{"formula": "Ag2F5 (silver fluoride)", "sg": "No. 15", "xc": "DFT-r2SCAN", "states at the Fermi level [per eV per atom]": 0.30}
{"formula": "CoRh6Pd", "sg": "C2/m", "xc": "DFT-r2SCAN", "mean Bader charge (Co) [e]": 0.49, "mean Bader charge (Rh) [e]": -0.07, "mean Bader charge (Pd) [e]": -0.10}
{"formula": "Zn3Al2Se6 (zinc aluminum selenide)", "sg": "No. 146", "case": "evaluated at temperature T = 600 K", "xc": "DFT-r2SCAN", "lattice thermal conductivity [W/(m K)]": 3.1, "isotopically pure lattice thermal conductivity [W/(m K)]": 3.1, "lattice thermal conductivity in 100 nm grains [W/(m K)]": 1.8, "lattice thermal diffusivity [mm²/s]": 1.8, "isochoric heat capacity [MJ/(m³ K)]": 1.70, "heat capacity weighted anharmonic linewidth percent of frequency": 3.0}
{"formula": "intermetallic Ca9Al4", "sg": "No. 87", "xc": "DFT-r2SCAN", "states at the Fermi level [per eV per atom]": 0.78}
{"formula": "Al(111) contact to monolayer WSi2N4", "xc": "r2SCAN+rVV10", "unrelaxed work of separation [J/m²]": 0.323, "spacing [Å]": 3.526, "work function of the contact [eV]": 4.131, "change of vacuum level on adding the sheet [eV]": -0.473}
{"formula": "cubic VRh3(100)/cubic TiN(100)", "xc": "r2SCAN+rVV10", "work of separation [J/m²]": 3.04, "shortest distance across [Å]": 2.04, "contact potential [eV]": 2.20}
{"formula": "Al2 Ba1 Ge1 S6", "sg": "No. 1", "xc": "DFT-r2SCAN", "field gradient Vzz (Ba) [×10²¹ V/m²]": 1.17, "field gradient's asymmetry (Ba)": 0.64, "quadrupole coupling size (Ba) [MHz]": 6.69, "highest NQR line (Ba) [MHz]": 3.57, "field gradient Vzz (Ge) [×10²¹ V/m²]": 1.61, "field gradient's asymmetry (Ge)": 0.42}
{"formula": "intermetallic PtAg3", "sg": "No. 221", "xc": "vdW-DF2", "remark": "without LO-TO splitting", "top optical phonon [cm⁻¹]": 141}
{"formula": "NbW2MoS8", "sg": "Imm2", "case": "Ga substituting for W, 1 in 4", "xc": "rev-vdW-DF2", "density of states within about 0.4 eV of the Fermi level [states/eV per atom]": 0.519}
{"formula": "Y4OsBr4 (yttrium osmium bromide)", "sg": "No. 15", "xc": "DFT-HSE06", "theoretical least direct gap [eV]": 1.32, "theoretical band gap with spin-orbit coupling [eV]": 1.18, "theoretical least direct gap with spin-orbit coupling [eV]": 1.21}
{"formula": "AlAsSe3", "sg": "C2/m", "xc": "r2SCAN+rVV10", "energy of formation [eV per atom]": -0.48}
{"formula": "monolayer MoS2 on Al(100)", "xc": "r2SCAN+rVV10", "unrelaxed work of separation [J/m²]": 0.480, "spacing [Å]": 2.72, "work function of the contact [eV]": 4.40, "change of vacuum level on adding the sheet [eV]": 0.319}
{"formula": "intermetallic HfCo2Zn", "sg": "No. 225", "xc": "DFT-r2SCAN", "states at the Fermi level per eV per atom of its element (Hf 5d)": 0.38, "states at the Fermi level per eV per atom of its element (Co 3d)": 0.41, "states at the Fermi level per eV per atom of its element (Zn 3d)": 0.018}
{"formula": "ZrTaN (zirconium tantalum nitride)", "sg": "No. 129", "xc": "PBEsol + SOC", "electron phonon coupling lambda": 0.47, "three lowest branches share of lambda [%]": 30, "superconducting temperature [K]": 1.1, "superconducting temperature anisotropic [K]": 2.8, "superconducting temperature by McMillan's formula [K]": 1.4, "superconducting temperature by Allen and Dynes formula [K]": 1.4}
{"formula": "intermetallic Ba2CaAu (11-20)", "sg": "No. 160", "case": "slab thickness = 8.9 Å", "xc": "r2SCAN+SOC", "theoretical band gap [eV]": 0.00}
{"formula": "strontium acetylide-I", "xc": "PBE0", "energy of formation [eV per atom]": -0.03, "experiment": "formation enthalpy -18 kcal/mol, or -0.26 eV/atom (298 K)"}